Simulation summary

orthorhombic NbRuSi$_2$ (Pnma) by PBEsol, harmonic, at constant volume -> harmonic heat capacity at 298 K by PBEsol 87.2 J/(mol K)
orthorhombic Ho$_3$Fe$_4$Ge$_4$ (Immm) by PBEsol, harmonic, at constant volume -> harmonic heat capacity at 298 K by PBEsol 258 J/(mol K)